Simulation summary

Compound & Space group & Method & Remark & Result \\
\hline
monoclinic Na$_{2}$B$_{8}$O$_{13}$ & P2$_{1}$/c & B3LYP & - & volume of the unit cell 1030 Å³; number of atoms in the cell 92 \\
monoclinic FeMnPtNi & P2/m & SevenNet-0 (machine-learned potential) & not the ground state & volume of the unit cell (Z = 1) 48.37 Å³ \\
ZrBi & Cmcm & r2SCAN+D4 & - & volume of the unit cell (Z = 12) 604.6 Å³ \\
rhombohedral Ca$_{2}$FeNbO$_{6}$ & R3 & r2SCAN+U & - & volume of the unit cell (hexagonal axes, Z = 3) 357.0 Å³; volume per atom 11.90 Å³ \\
orthorhombic K$_{2}$Se & Fdd2 & HSE06 & - & volume of the unit cell (24 atoms) 875.5 Å³ \\
rhombohedral K$_{4}$Au$_{7}$Ge$_{2}$ & R$\bar{3}$m & r2SCAN & - & volume of the unit cell (hexagonal axes, Z = 3) 1029 Å³ \\
monoclinic Li$_{6}$YN$_{3}$ & C2/m & HSE06 & - & volume of the unit cell (Z = 4) 415.2 Å³; volume per atom 10.38 Å³ \\
monoclinic AgAsCO & P2$_{1}$/m & LDA & - & volume of the unit cell 151.2 Å³; number of atoms in the cell 8 \\